Simulation summary

orthorhombic PO2 [Fdd2, #43]; hybrid DFT (HSE06); static dielectric constant 7
orthorhombic InGaBAs3 [Imm2, #44]; DFT (PBEsol); formation energy 0.0 eV per atom
monoclinic FeCl2·2H2O [Cm, #8]; r2SCAN+U+rVV10; density 2.26 g/cm³; vs expt.: FeCl2(H2O)2 (C2/m): density = 2.358 g/cm³
tetragonal Li2BeSi2 [I4_1/amd, #141]; DFT (r2SCAN); formation energy -0.2 eV per atom
orthorhombic GdNiH3 [Cmcm, #63]; DFT (r2SCAN); density 7.58 g/cm³; energy above competing phases 8 meV/atom; cohesive energy 3.67 eV/atom; states at Fermi level 0.14 per eV per atom
monoclinic TcO(SeO3) [C2/m, #12], NM calculation; r2SCAN+rVV10; volume 12 Å³ per atom
Sr3CaS4 [Pm-3m]; GLLB-SC; calculated band gap 4.8 eV
cubic Pd2In2O7 [Fd-3m, #227]; r2SCAN+rVV10; volume 11 Å³ per atom
monoclinic V4MoO13 [Pm, #6]; r2SCAN, of the electrons alone, at long wavelengths; refractive index 2.281; birefringence 0.507
monoclinic Ni3Te2 [P2_1/m, #11]; PBEsol+DMFT at 600 K with a fixed double counting, paramagnetic; paramagnet's gap by DMFT 0.0 eV; mass enhancement by DMFT 1.5; electronic heat capacity coefficient γ by DMFT, per formula unit 12.1 mJ/(mol K²); largest instantaneous local moment along one axis by DMFT 0.99 μB; paramagnet's largest lasting local moment along one axis by DMFT 0.1 μB
Mg2CoH5 [I4mm]; DFT (r2SCAN); calculated Kane energy of the transition across the least direct gap 0.74 eV; calculated height of the onset of absorption above the band gap 1.40 eV
orthorhombic ordered Zr0.5Ti0.5Cu [Amm2, #38]; DFT (PBEsol); lattice constant a 4.035 Å; lattice constant b 3.023 Å; lattice constant c 10.21 Å; density 7.101 g/cm³; mean distance to the nearest neighbour 2.570 Å; shortest distance from Zr to its first shell of neighbours 2.695 Å
AgAuO3 [Cc]; r2SCAN+rVV10; density 9.26 g/cm³; energy above competing phases 61 meV/atom; cohesive energy 3.25 eV/atom
LuAlN2 [I41/amd]; DFT (PBE); hole mass (harmonic mean over directions) 0.400 m_e
monoclinic HfZrS2Te2 [Pm, #6], 2D sheet, 2L; PBE+D3(BJ); cleavage energy 0.5 J/m²
monoclinic ordered Si0.5Ge0.5 [C2/m, #12], neutral Ge vacancy (site 2 of 3), 36-atom supercell, Ge-rich conditions; optB88-vdW (remark: doubtful: it includes the strain energy of another functional's geometry); formation energy 2.7 eV
orthorhombic PtCu3 [Pmmm, #47]; DFT (PBEsol); lattice constant a 2.682 Å; lattice constant b 3.527 Å; lattice constant c 5.228 Å; density 12.95 g/cm³; mean distance to the nearest neighbour 2.534 Å
tetragonal ordered Na0.5Li0.5Cl [P4/mmm, #123]; PBE+D4; volume 20 Å³ per atom
monoclinic AgIBr [Cm, #8], wavelength: 700, thickness: 10; DFT (r2SCAN); yellowness b* 14; chroma C* 15; share of sunlight that a flat surface absorbs 58 %; transmittance of daylight through a film 10 nm thick 77 %; width of the hyperbolic range of photon energy 1.25 eV; contrast of the reflectance between polarisations at 700 nm 49 points
Au2HfIn [Fm-3m]; DFT (r2SCAN); density 14.96 g/cm³; energy above competing phases 64 meV/atom; states at Fermi level 0.31 per eV per atom
hexagonal Zr6IrIn2 [P-62m, #189]; DFT (r2SCAN); volume 22 Å³ per atom
monoclinic Cs6Fe2O5 [C2/m, #12]; r2SCAN+rVV10; volume 25 Å³ per atom
monoclinic TaO(PO4) [P2_1/c, #14]; DFT (r2SCAN); magnetic moment 0.0 μB per atom
orthorhombic Ba2NiSi [Pmmn, #59]; DFT (r2SCAN); density 5.06 g/cm³; energy above competing phases 74 meV/atom; cohesive energy 3.68 eV/atom; states at Fermi level 0.85 per eV per atom